First-principles data

- magnesium zinc oxide (Mg₅ZnO₆) (space group C2/m), holes in the valence band: r²SCAN+SOC Seebeck coefficient at 900 K (doping 1e+18 per cm³) 791 μV/K, Seebeck coefficient at 900 K (doping 1e+19 per cm³) 593 μV/K, Seebeck coefficient at 900 K (doping 1e+20 per cm³) 397 μV/K, Seebeck coefficient at 900 K (doping 1e+21 per cm³) 217 μV/K
- silver chromium zirconium sulfide (AgCrZrS₄) (space group Imma), at 300 K: r²SCAN median free path (heat carriers) 21 nm, median speed (heat carriers) 2.3 km/s, median lifetime (heat carriers) 11 ps
- terbium nickel aluminum germanide (TbNiAl₄Ge₂) (space group R3̄m): r²SCAN shear modulus 66 GPa, Young's modulus 161 GPa
- ordered InSe₀.₂₅S₀.₇₅ (space group Pmn2₁), holes in the valence band: HSE06+SOC Seebeck coefficient at 900 K (doping 1e+18 per cm³) 741 μV/K, Seebeck coefficient at 900 K (doping 1e+19 per cm³) 545 μV/K, Seebeck coefficient at 900 K (doping 1e+20 per cm³) 347 μV/K, Seebeck coefficient at 900 K (doping 1e+21 per cm³) 150 μV/K